First-principles data

monoclinic AuAsO3 (C2/m) by HSE06 => calculated energy band gap 0.37 eV